Calculated properties

Fe6Ni5Ir (Cmmm); r2SCAN; net magnetic moment 21.37 μB per formula unit
Co2Pd2Mn (I4mm); HSE06 (remark: another spin order may be lower); net magnetic moment 8.43 μB per formula unit
NbSi (Pnma); r2SCAN; net magnetic moment 0.00 μB per formula unit
Ge2Se3 (R-3m); r2SCAN+rVV10; net magnetic moment 0.00 μB per formula unit
BaCaTi2O6 (I4mm); r2SCAN; net magnetic moment 0.00 μB per formula unit
Cr2Se2IBr (P3m1); r2SCAN+rVV10 (remark: the magnetic order is undecided); net magnetic moment 6.0 μB per formula unit
Nb4Al4Si7C14 (P3m1); r2SCAN; net magnetic moment 0.00 μB per formula unit
VFeRhGa (F-43m); revTPSS; net magnetic moment 0.00 μB per formula unit
ScCoPdIn (F-43m); r2SCAN+SOC (remark: other calculations of this phase find no net moment); net magnetic moment 1.18 μB per formula unit
BaMgH3F (Pnma); r2SCAN0; net magnetic moment 0.00 μB per formula unit
Pb3Br2F4 (I4/mmm); r2SCAN+rVV10; net magnetic moment 0.00 μB per formula unit
Mg2Nb2VO8 (C2/c); r2SCAN; net magnetic moment 0.00 μB per formula unit
K4BeP2 (R-3m); r2SCAN; net magnetic moment 0.00 μB per formula unit
CrZnSn2O6 (R3); r2SCAN (remark: another spin order may be lower); net magnetic moment 3.65 μB per formula unit
Co2CuAl3 (P3m1); TPSS (remark: another spin order may be lower); net magnetic moment 3.27 μB per formula unit
BaFeGe3 (I4mm); r2SCAN; net magnetic moment 0.00 μB per formula unit